First-principles data

At the PET-MAD-S 1.6 (machine-learned potential) level, Hg5ZnS2Te4 (space group P3m1, trigonal) shows a formation energy of -0.26 eV/atom.
According to r²SCAN+rVV10, Cs3As (space group P63cm, hexagonal) has a formation energy of -0.47 eV/atom.
At the HSE06 level, RuPtGe2Si2 (space group R-3m, rhombohedral) (remark: doubtful: it includes the strain energy of another functional's geometry) shows a formation energy of -0.32 eV/atom.
At the rev-vdW-DF2 level, CuAl2-type Mn2B shows a formation energy of -0.44 eV/atom. When it is measured, the formation enthalpy is -91.6 kJ/mol (tetragonal, 298 K).
According to HSE06, 3C-SiC (space group F-43m, cubic) has a formation energy of -0.28 eV/atom. Experimentally, it has a formation enthalpy of -65.3 kJ/mol (β, cubic, 298 K).
According to r²SCAN+rVV10, Cu2Ga2TeSe3 (space group C2, monoclinic) has a formation energy of -0.48 eV/atom.
At the HSE06 level, Mg4ZnCu3 (space group P4/mmm, tetragonal) (remark: doubtful: it includes the strain energy of another functional's geometry) shows a formation energy of -0.09 eV/atom.
According to r2SCAN, YIn8 (space group I4/mmm, tetragonal) has a formation energy of -0.15 eV/atom.
According to r2SCAN, Mg3RhPd2Ga3 (space group P-62m, hexagonal) has a formation energy of -0.58 eV/atom.
At the r²SCAN+rVV10 level, TiNbSe (space group P4/nmm, tetragonal) shows a formation energy of -0.87 eV/atom.
According to r2SCAN, Y3Cu4Ag2 (space group C2/m, monoclinic) has a formation energy of -0.22 eV/atom.
According to r2SCAN, ZnMoN2 (space group P63/mmc) has a formation energy of -0.42 eV/atom.